Simulation summary

Q: What does HSE06 give for Al$_{3}$NiRh$_{2}$ (P4/mmm)?
A: The unit-cell volume is 75.99 Å³, the number of formula units Z is 1 and the volume per atom is 12.66 Å³.

Task: estimate the PBE result for γ-Ge$_{3}$N$_{4}$ (Fd$\bar{3}$m).
Answer: unit-cell volume 574.5 Å³, number of formula units Z 8 and volume per atom 10.26 Å³

Task: estimate the r²SCAN+D4 result for orpiment (As$_{2}$S$_{3}$) (P2$_{1}$/c).
Answer: unit-cell volume (20 atoms) 479.2 Å³

Task: estimate the r2SCAN result for magnetite (Fe$_{3}$O$_{4}$).
Answer: unit-cell volume 582.4 Å³ and number of formula units Z 8

Q: What does r²SCAN+U give for CrMn$_{2}$K$_{2}$O$_{6}$ (C2)?
A: The unit-cell volume is 282.5 Å³ and the number of formula units Z is 2.

Task: estimate the r2SCAN result for SnMgNa$_{2}$S$_{4}$ (I$\bar{4}$).
Answer: unit-cell volume 410.1 Å³ and number of formula units Z 2

Q: What does PBEsol give for IrLa$_{3}$Ge$_{2}$ (Pnma)?
A: The unit-cell volume (24 atoms) is 614.6 Å³.

Task: estimate the PET-OMAD-S (machine-learned potential) result for TiHfSiGe (Pmm2).
Answer: unit-cell volume (8 atoms) 131.3 Å³ and volume per atom 16.41 Å³

Q: What does LDA give for BiSbTe$_{3}$ (R3m)?
A: The unit-cell volume (hexagonal axes) is 483.8 Å³ and the number of formula units Z is 3.

Task: estimate the r2SCAN result for ErLuCl6 (R-3).
Answer: unit-cell volume (hexagonal axes, 24 atoms) 655.9 Å³ and volume per atom 27.33 Å³

Task: estimate the MACE-MPA-0 (machine-learned potential) result for AlFeMnMo (F$\bar{4}$3m).
Answer: unit-cell volume 203.5 Å³, number of atoms in the cell 16 and volume per atom 12.72 Å³

Q: What does r2SCAN give for OsK$_{4}$O$_{5}$ (C2)?
A: The unit-cell volume is 363.4 Å³, the number of formula units Z is 2 and the volume per atom is 18.17 Å³.